When Sr2ZnGaN (space group P21/m) is calculated with r²SCAN, the distance to the convex hull is 84 meV per atom, the atomisation energy per atom is 3.06 eV/atom, the N(E$_F$) is 0.26 per eV per atom, the unrenormalised electronic heat capacity coefficient is 3.10 mJ/(mol K²) and the D$_{calc}$ is 4.51 g/cc.
When orthorhombic AgCu$_3$Sc$_4$ (space group Pmmm) is calculated with r²SCAN, the distance to the convex hull is 14 meV per atom, the atomisation energy per atom is 4.09 eV/atom, the N(E$_F$) is 0.64 per eV per atom, the unrenormalised electronic heat capacity coefficient is 12.16 mJ/(mol K²) and the D$_{calc}$ is 5.60 g/cc.
We ran r²SCAN on tetragonal PdTiHf (space group I4mm) and found that its distance to the convex hull is 18 meV per atom, its atomisation energy per atom is 5.51 eV/atom, its N(E$_F$) is 0.58 per eV per atom, its unrenormalised electronic heat capacity coefficient is 4.11 mJ/(mol K²), its D$_{calc}$ is 10.46 g/cc and its energy of formation including the spin-orbit interaction is -0.467 eV/atom.
When cubic CuNi$_7$ (space group Fm$\bar{3}$m) is calculated with r²SCAN, the distance to the convex hull is 28 meV per atom, the atomisation energy per atom is 4.53 eV/atom, the N(E$_F$) is 1.11 per eV per atom, the unrenormalised electronic heat capacity coefficient is 20.96 mJ/(mol K²) and the D$_{calc}$ is 9.29 g/cc.
When monoclinic Au$_2$Cs$_6$I$_2$Br (space group C2/m) is calculated with r2SCAN+rVV10, the distance to the convex hull is 82 meV per atom, the atomisation energy per atom is 2.59 eV/atom, the N(E$_F$) is 0.05 per eV per atom, the unrenormalised electronic heat capacity coefficient is 1.2 mJ/(mol K²), the D$_{calc}$ is 4.17 g/cc and the energy of formation including the spin-orbit interaction is -1.042 eV/atom.
We ran r²SCAN on monoclinic ZnNi$_5$ (space group C2/m) and found that its distance to the convex hull is 28 meV per atom, its atomisation energy per atom is 4.18 eV/atom, its N(E$_F$) is 0.95 per eV per atom, its unrenormalised electronic heat capacity coefficient is 13.50 mJ/(mol K²) and its D$_{calc}$ is 9.15 g/cc.
When orthorhombic Zn$_3$Y$_2$Ge (space group Fmmm) is calculated with r²SCAN, the distance to the convex hull is 20 meV per atom, the atomisation energy per atom is 3.36 eV/atom, the N(E$_F$) is 0.59 per eV per atom, the unrenormalised electronic heat capacity coefficient is 8.40 mJ/(mol K²) and the D$_{calc}$ is 6.22 g/cc.
We ran r²SCAN on hexagonal AuCuTa (space group P$\bar{6}$m2) and found that its distance to the convex hull is 85 meV per atom, its atomisation energy per atom is 5.12 eV/atom, its N(E$_F$) is 0.30 per eV per atom, its unrenormalised electronic heat capacity coefficient is 2.16 mJ/(mol K²), its D$_{calc}$ is 15.91 g/cc and its energy of formation including the spin-orbit interaction is -0.056 eV/atom.
We ran r²SCAN on triclinic Nb$_3$S$_5$ (space group P1) and found that its distance to the convex hull is 0.0 meV per atom, its atomisation energy per atom is 5.57 eV/atom, its N(E$_F$) is 0.09 per eV per atom, its unrenormalised electronic heat capacity coefficient is 1.60 mJ/(mol K²) and its D$_{calc}$ is 4.95 g/cc.
We ran r²SCAN on tetragonal CaSrSbF$_2$ (space group I4mm) and found that its distance to the convex hull is 39 meV per atom, its atomisation energy per atom is 4.61 eV/atom, its N(E$_F$) is 0.14 per eV per atom, its unrenormalised electronic heat capacity coefficient is 1.70 mJ/(mol K²), its D$_{calc}$ is 4.48 g/cc and its energy of formation including the spin-orbit interaction is -2.977 eV/atom.
When MgRh2Cu (space group C2/m) is calculated with r²SCAN, the distance to the convex hull is 91 meV per atom, the atomisation energy per atom is 4.28 eV/atom, the N(E$_F$) is 0.68 per eV per atom, the unrenormalised electronic heat capacity coefficient is 6.40 mJ/(mol K²) and the D$_{calc}$ is 8.80 g/cc.
We ran r²SCAN on MnRh2Ir8 (space group C2/m) and found that its distance to the convex hull is 19 meV per atom, its atomisation energy per atom is 6.56 eV/atom, its N(E$_F$) is 0.92 per eV per atom, its unrenormalised electronic heat capacity coefficient is 23.8 mJ/(mol K²), its D$_{calc}$ is 19.37 g/cc and its energy of formation including the spin-orbit interaction is -0.100 eV/atom.
We ran r²SCAN on cubic Zr$_3$MgO (space group Pm$\bar{3}$m) and found that its distance to the convex hull is 114 meV per atom, its atomisation energy per atom is 5.43 eV/atom, its N(E$_F$) is 0.79 per eV per atom, its unrenormalised electronic heat capacity coefficient is 9.30 mJ/(mol K²) and its D$_{calc}$ is 5.70 g/cc.
We ran r2SCAN+rVV10 on Rb3LiU2Se6 (space group C2/m) and found that its distance to the convex hull is 8 meV per atom, its atomisation energy per atom is 4.26 eV/atom, its N(E$_F$) is 0.20 per eV per atom, its unrenormalised electronic heat capacity coefficient is 5.5 mJ/(mol K²), its D$_{calc}$ is 5.54 g/cc and its energy of formation including the spin-orbit interaction is -1.579 eV/atom.
When rhombohedral Ni$_6$Nb$_2$Ta$_5$ (space group R$\bar{3}$m) is calculated with r²SCAN, the distance to the convex hull is 0.0 meV per atom, the atomisation energy per atom is 6.46 eV/atom, the N(E$_F$) is 1.04 per eV per atom, the unrenormalised electronic heat capacity coefficient is 31.9 mJ/(mol K²), the D$_{calc}$ is 12.92 g/cc and the energy of formation including the spin-orbit interaction is -0.266 eV/atom.
We ran r²SCAN on hexagonal Al$_9$PdBa (space group P6$_3$/mmc) and found that its distance to the convex hull is 7 meV per atom, its atomisation energy per atom is 3.80 eV/atom, its N(E$_F$) is 0.28 per eV per atom, its unrenormalised electronic heat capacity coefficient is 7.3 mJ/(mol K²) and its D$_{calc}$ is 3.83 g/cc.
When rhombohedral Al$_8$ZrC$_7$ (space group R$\bar{3}$m) is calculated with r²SCAN, the distance to the convex hull is 11 meV per atom, the atomisation energy per atom is 5.80 eV/atom, the N(E$_F$) is 0.06 per eV per atom, the unrenormalised electronic heat capacity coefficient is 2.2 mJ/(mol K²) and the D$_{calc}$ is 3.48 g/cc.
When orthorhombic Ti$_2$PuBaO$_6$ (space group Pmmm) is calculated with r2SCAN+U, the distance to the convex hull is 13 meV per atom, the N(E$_F$) is 0.35 per eV per atom, the unrenormalised electronic heat capacity coefficient is 8.4 mJ/(mol K²), the D$_{calc}$ is 7.69 g/cc and the energy of formation including the spin-orbit interaction is -3.372 eV/atom.
We ran r²SCAN on monoclinic AgPd$_8$Mg$_2$ (space group C2/m) and found that its distance to the convex hull is 27 meV per atom, its atomisation energy per atom is 3.89 eV/atom, its N(E$_F$) is 0.69 per eV per atom, its unrenormalised electronic heat capacity coefficient is 17.8 mJ/(mol K²) and its D$_{calc}$ is 9.92 g/cc.
When MnRh3Zn3 (space group R-3m) is calculated with r²SCAN, the distance to the convex hull is 66 meV per atom, the atomisation energy per atom is 3.81 eV/atom, the N(E$_F$) is 0.35 per eV per atom, the unrenormalised electronic heat capacity coefficient is 5.81 mJ/(mol K²) and the D$_{calc}$ is 8.92 g/cc.
We ran r²SCAN on tetragonal Pt$_3$NiCa$_2$As$_4$ (space group P$\bar{4}$m2) and found that its distance to the convex hull is 127 meV per atom, its atomisation energy per atom is 4.49 eV/atom, its N(E$_F$) is 0.51 per eV per atom, its unrenormalised electronic heat capacity coefficient is 12.1 mJ/(mol K²), its D$_{calc}$ is 9.12 g/cc and its energy of formation including the spin-orbit interaction is -0.740 eV/atom.
When monoclinic PtY$_4$AsSe$_2$ (space group P2/m) is calculated with r²SCAN, the distance to the convex hull is 60 meV per atom, the atomisation energy per atom is 5.55 eV/atom, the N(E$_F$) is 0.60 per eV per atom, the unrenormalised electronic heat capacity coefficient is 11.28 mJ/(mol K²), the D$_{calc}$ is 6.63 g/cc and the energy of formation including the spin-orbit interaction is -1.787 eV/atom.
When rhombohedral Zn$_8$AgMg$_3$ (space group R3m) is calculated with r²SCAN, the distance to the convex hull is 2 meV per atom, the atomisation energy per atom is 1.78 eV/atom, the N(E$_F$) is 0.22 per eV per atom, the unrenormalised electronic heat capacity coefficient is 6.4 mJ/(mol K²) and the D$_{calc}$ is 6.20 g/cc.
We ran r²SCAN on orthorhombic Zn$_3$Zr$_2$ (space group Cmcm) and found that its distance to the convex hull is 44 meV per atom, its atomisation energy per atom is 3.47 eV/atom, its N(E$_F$) is 0.69 per eV per atom, its unrenormalised electronic heat capacity coefficient is 8.15 mJ/(mol K²) and its D$_{calc}$ is 7.08 g/cc.